Calculated properties

According to r2SCAN+rVV10, the (111) surface of Pb3SnTe4 (P4/mmm, #123) (SnTe termination above PbTe and, on the other side, PbTe termination above PbTe and PbTe) has an averaged surface energy E_surf of 0.38 J/m^2 and an azimuthally averaged mean surface stress (tensile > 0) of -0.1 N/m.

According to r²SCAN, Nb2Mn4Al3C3 (C2/c, #15) has a per-atom electron population of the occupied Nb(4d) states of 4.2, a barycentre of the filled part of the Nb 4d band referenced to the Fermi energy of -3.17 eV, a per-atom electron population of the occupied Mn(3d) states of 5.7, a barycentre of the filled part of the Mn 3d band referenced to the Fermi energy of -2.75 eV, a per-atom electron population of the occupied Al(3p) states of 2.4 and a barycentre of the filled part of the Al 3p band referenced to the Fermi energy of -3.92 eV.

At the MACE-MPA-0 (machine-learned potential) level, Co3CuAl2 (P4mm) (+1.5% biaxial strain in the (001) plane) shows a lowest zone-center optical phonon frequency (negative if imaginary) of 120.3 cm⁻¹.

According to r²SCAN, RhPdGe (Pnma, #62) has a reflectivity (450 nm) of 49 %, a reflectivity (550 nm) of 53 %, a reflectivity (633 nm) of 53 % and a reflectivity (650 nm) of 53 %.

At the LDA level, an atomically thin sheet of ZrSn2S5Se (Cm, #8) (2L) shows a surface electron affinity (EA) of 5.89 eV.

According to r²SCAN, Lu3Mn3Ga2Si (P-62m, #189) has a largest local moment of 3.75 μB, a magnetisation μ0M of 0.00 T, a spin polarization ratio at the Fermi energy (absolute value) of 0.00 % and a FM stabilisation energy against the most favourable competing order of -136 meV per magnetic atom.

According to rVV10, TaV3S4Se4 (P3m1, #156) has a lowest zone-center optical phonon frequency (negative if imaginary) of 14.48 cm⁻¹.

According to r2SCAN+U, YCu3O2(SeO3)2Cl (Pmmn) has a mean Bader effective charge QB of Y of 2.35 e, a mean Bader effective charge QB of Cu of 1.22 e, a mean Bader effective charge QB of Se of 2.09 e, a mean Bader effective charge QB of Cl of -0.77 e and a mean Bader effective charge QB of O of -1.18 e.

At the r2SCAN+rVV10 shifted to the HSE06 gap level, Ba2BiSbS5 (Cmc21, #36) shows a real part of the refractive index for E ∥ a at 589 nm of 3.96, a b-axis refractive index at 589 nm of 3.77 and a nc(589 nm) of 3.55.

According to r²SCAN, ThPa2O6 (P-3m1, #164) has a magnetic moment at the Th site of 0.04 μB and a magnetic moment at the Pa site of 0.68 μB.

According to r²SCAN, amorphous Ta2O5-ZrO2-TeO2 (42.9 mol% Ta2O5 and 8.6 mol% TeO2, balance ZrO2) (remark: a learned potential made the glass) has an εs of 19.553.

At the r2SCAN+SOC level, BaAgAuSnSe4 (C2, #5) shows a r2SCAN gap with SOC of 0.53 eV.

According to r2SCAN+rVV10 shifted to the HSE06 gap, Rb3TmY2Se6 (C2/m, #12) (remark: 4f levels left out) has an energy at which direct absorption first reaches 1 per micrometre of 3.60 eV, a calculated absorption edge offset above Eg of 0.83 eV, an energy at which direct absorption first reaches 10 per micrometre of 3.66 eV, an optical absorption coefficient for vertical transitions at a wavelength of 589 nm of 0.00 per μm and a photovoltaic efficiency limit of a 0.5 μm film from direct optical transitions of 0.7 %.

According to r²SCAN, La2Mn3FeSi4 (P-4m2, #115) has a mean Bader effective charge QB of La of 1.47 e, a mean Bader effective charge QB of Mn of 0.38 e, a mean Bader effective charge QB of Fe of -0.21 e and a mean Bader effective charge QB of Si of -0.97 e.

According to r²SCAN, Zr3PdC (Cmcm, #63) has a C11 of 261 GPa, a C12 of 112 GPa, a C13 of 92.9 GPa, a C22 of 212 GPa, a C23 of 97.5 GPa and a C33 of 269 GPa.

According to r2SCAN+U, Mn3O4F2 (P42/mnm) has a formation energy per atom of -2.13 eV atom⁻¹.

According to r²SCAN, amorphous Al2O3-doped SnO2 (18.3 mol% Al2O3) (remark: a learned potential made the glass) has an εs of 13.712.

According to r²SCAN, Zr3SnB (Cmcm, #63) has a bare conduction-electron plasma energy Ep of 3.88 eV, a lowest principal unscreened plasma frequency of 2.78 eV, a lowest plasmon energy ħω_pl of 16.71 eV, an αs (opaque sample) of 50 %, a visible light transmittance of a 10 nm film of 28 % and a spectral extent of optical hyperbolicity of 0.00 eV.

At the AM05 level, NaBeSb (P-6m2, #187) shows a lowest zone-center optical phonon frequency (negative if imaginary) of 103.0 cm⁻¹.

At the GGA-PBEsol level, Hg5SSeTe3 (R3m) (remark: without LO-TO splitting) shows a highest Γ-point phonon frequency of 241 cm⁻¹.

According to r²SCAN, Ag3BiF7 (Cm, #8) has an electric field gradient (EFG) Vzz at bismuth nuclei of -14.6 ×10²¹ V/m², a ηQ(Bi) of 0.73, an abs(CQ) for Bi of 149 MHz and a highest Bi NQR frequency of 23.7 MHz.

At the r²SCAN level, paraelectric tin hexathiohypodiphosphate shows a B0 of 20 GPa.

According to r²SCAN, Ca2Pt4Sn3Bi (P-4m2, #115) has an interband ε2 at 0.5 eV of 78, an interband ε2 at 0.75 eV of 53, an interband ε2 at 1 eV of 41, an interband ε2 at 1.25 eV of 26, an interband ε2 at 1.5 eV of 17 and an interband ε2 at 2 eV of 12.

According to HSE, Rb2CrU2S6 (C2/m, #12) has a calculated band gap of 1.48 eV.